DFT results

α-V2Sr2O7, calculated at 300 K
functional: r²SCAN
κ_L along a: 1.1 W/(m K)
κ_lat (b axis): 1.0 W/(m K)
lattice thermal conductivity along the c axis: 1.1 W/(m K)

monoclinic ScAgBaS3 (#11)
functional: HSE06 + spin-orbit coupling
relaxation-time-normalized electrical conductivity of the undoped crystal at 900 K: 0.00019 ×10¹⁸ per Ω m s

monoclinic Zn2CuTlBr6 (#15)
functional: r2SCAN+rVV10
electric field gradient V_zz at Tl: 7.83 ×10²¹ V/m²
EFG asymmetry parameter η at the Tl site: 0.30
electric field gradient V_zz at Cu: -5.89 ×10²¹ V/m²
EFG asymmetry parameter η at the Cu site: 0.47
Cu NQCC (absolute value): 31.3 MHz
frequency of the uppermost Cu NQR line: 16.2 MHz

TaTiRu4Rh2 (P4/mmm)
functional: GGA-PBEsol
bulk resistivity at room temperature: 15 μΩ·cm

Ir3Pt (I4/mmm), (100) surface, 3.8 Å film
functional: PET-MAD-S 1.6 (machine-learned potential)
surface formation energy: 2.7 J m⁻²

ZnCr2TiO6 (R3)
functional: r2SCAN+U and HSE06
total (electronic + ionic) dielectric constant: 15

CaCu2 (Imma)
functional: OFR2
remark: doubtful: it includes the strain energy of another functional's geometry
enthalpy of formation: -0.1 eV/atom

monoclinic Sn5SrSe6 (#12)
functional: r2SCAN shifted to the HSE06 gap + spin-orbit coupling
theoretical optical absorption onset relative to E_g: 0.33 eV
photon energy at which the direct absorption coefficient reaches 10 μm⁻¹: 1.14 eV
589 nm absorption coefficient due to k-conserving transitions: 58 per μm
photovoltaic efficiency limit of a 0.5 μm film from direct optical transitions: 5.5 %

(001)-oriented monoclinic SnBiBS4 surface (#4), Bi-terminated, with S beneath, from the bulk band edges
functional: HSE
surface EA: 3.1 eV

Th3N4(0001) [R-3m]/GaAs(111)B [F-43m]
functional: r2SCAN+rVV10
work of separation: 1.30 J m⁻²
shortest nearest-neighbor distance across the interface: 1.84 angstrom
interface dipole barrier: -0.748 eV

orthorhombic VYS3 (#62)
functional: r2SCAN shifted to the HSE06 gap
theoretical optical absorption onset relative to E_g: 0.00 eV
photon energy at which the direct absorption coefficient reaches 10 μm⁻¹: 1.26 eV
589 nm absorption coefficient due to k-conserving transitions: 5.3 per μm
photovoltaic efficiency limit of a 0.5 μm film from direct optical transitions: 33.0 %

orthorhombic SnO2 (#61)
functional: GGA-PBEsol
K_0: 166 GPa
observed: SnO2 (cassiterite (rutile structure), P42/mnm): bulk modulus 212.3 GPa (298 K, adiabatic)

orthorhombic ThCrS3 (#62)
functional: r²SCAN
electric field gradient V_zz at Cr: -1.63 ×10²¹ V/m²
EFG asymmetry parameter η at the Cr site: 0.51
Cr NQCC (absolute value): 5.93 MHz
frequency of the uppermost Cr NQR line: 3.09 MHz
electric field gradient V_zz at Th: -22.0 ×10²¹ V/m²
EFG asymmetry parameter η at the Th site: 0.52

tetragonal Hf2N (#136)
functional: rev-vdW-DF2
theoretical band-gap energy: 0.0 eV

tetragonal Zn4RhSc5 (#123)
functional: r²SCAN
average QTAIM charge of Sc: 1.48 e
average QTAIM charge of Rh: -1.83 e
average QTAIM charge of Zn: -1.39 e

diopside-type MgCaGe2O6, germanium-on-magnesium antisite (Ge_Mg)
functional: r2SCAN with HSE06 band edges
remark: further charges may be stable
emission bandwidth at 300 K for hole capture by a center of charge 0: 0.72 eV

cubic MnZrF6 (Fm-3m)
functional: HSE
lowest zone-center optical phonon frequency (negative if imaginary): 28.03 cm^-1

keatite SiO2, chromium atom occupying a silicon lattice site (Cr_Si)
functional: the study of a defect (r2SCAN, along one configuration coordinate)
full width at half-maximum (FWHM) of the defect-related PL band at 300 K: 0.90 eV
Huang-Rhys factor of the defect: 17.0

Y4Zr3O12 (P-1)
functional: r²SCAN
G-modulus: 78.1 GPa
modulus of elasticity in tension: 203 GPa
Poisson's ratio: 0.30
theoretical density: 5.45 g/cm3
bulk modulus B: 170 GPa
elastic anisotropy (universal index): 0.30

monoclinic VLi4O4F (#9)
functional: r²SCAN
total magnetic moment per atom: 0.0 μ_B/atom

orthorhombic K4FrBr5 (#71), under uniaxial strain of +1.2% in the [010] direction
functional: PET-MAD-S 1.6+D3(BJ) (machine-learned potential)
V/N: 39 Å³ per atom

monoclinic Ag5YSr2S6 (#12), small electron polaron
functional: r²SCAN
remark: no self-trapped carrier was found
self-trapping energy E_ST: 0.00 eV

BaRh2P2 (I4/mmm)
functional: r²SCAN
mass-specific heat capacity at 300 K: 0.295 J/g·K

rhombohedral Mo6CaSe8 (#148)
functional: r²SCAN
enthalpy of formation: -0.8 eV/atom

α-Ga2O3(0001)/VIr interface
functional: r2SCAN with HSE06 band edges
remark: this method failed its lab check
electron barrier height: 0.72 eV
hole barrier height: 3.91 eV

tetragonal SnPt5Ge (#123), 119Sn Mössbauer spectrum
functional: r²SCAN
Sn isomer shift δ (vs. CaSnO3 or SnO2): 1.28 mm/s
Sn quadrupole splitting: -0.05 mm/s
electric field gradient V_zz at Sn: 0.58 ×10²¹ V/m²
EFG asymmetry parameter η at the Sn site: 0.00

triclinic C26H20Mn2N4O12P2 (#2)
functional: r2SCAN+rVV10
largest sphere-integrated spin magnetic moment: 4.17 μB

Ti3Mn3O (P31m), 1 + 1 superlattice
functional: MACE-MPA-0 (machine-learned potential)
V/N: 16 Å³ per atom

orthorhombic Cu2Ag2F5 (#74)
functional: r2SCAN+U
V/N: 13 Å³ per atom

tetragonal BiPbS2F (#129)
functional: HSE
theoretical band-gap energy: 1.5 eV

rhombohedral V2ZrC2 (#166), keeping the TaV2C2 lattice
functional: HSE
lowest zone-center optical phonon frequency (negative if imaginary): 144.5 cm^-1

BeCd2S3 (P-3m1)
functional: BEEF-vdW
V/N: 18 Å³ per atom